{"compound": "La4RhTe2Se", "space_group": "P2/m", "method": "r2SCAN+rVV10", "lanthanum 5d occupation number per atom": 2.1, "band center ε_5d − EF of occupied La states [eV]": -2.63, "lanthanum 4f occupation number per atom": 0.2, "band center ε_4f − EF of occupied La states [eV]": -2.27, "rhodium 4d occupation number per atom": 8.3, "band center ε_4d − EF of occupied Rh states [eV]": -2.44}
{"compound": "Np2InK3O9", "space_group": "P-3m1, trigonal", "method": "r2SCAN+U", "neptunium 6d occupation number per atom": 1.7, "occupied Np 6d band center relative to the valence band maximum [eV]": -3.02, "neptunium 5f occupation number per atom": 3.5, "occupied Np 5f band center relative to the valence band maximum [eV]": -1.46, "oxygen 2p occupation number per atom": 4.7, "occupied O 2p band center relative to the valence band maximum [eV]": -1.91}
{"compound": "TlRe3Se4Cl2", "space_group": "P-1", "method": "r2SCAN+rVV10", "thallium 6s occupation number per atom": 1.9, "occupied Tl 6s band center relative to the valence band maximum [eV]": -4.42, "thallium 6p occupation number per atom": 0.8, "rhenium 5d occupation number per atom": 5.6, "occupied Re 5d band center relative to the valence band maximum [eV]": -2.95, "selenium 4p occupation number per atom": 4.3}
{"compound": "Tl4Au3Rb", "space_group": "P4/mmm, tetragonal", "method": "DFT-r2SCAN", "rubidium 4p occupation number per atom": 6.0, "band center ε_4p − EF of occupied Rb states [eV]": -12.07, "gold 5d occupation number per atom": 9.7, "band center ε_5d − EF of occupied Au states [eV]": -4.25, "thallium 6s occupation number per atom": 1.6, "band center ε_6s − EF of occupied Tl states [eV]": -5.99}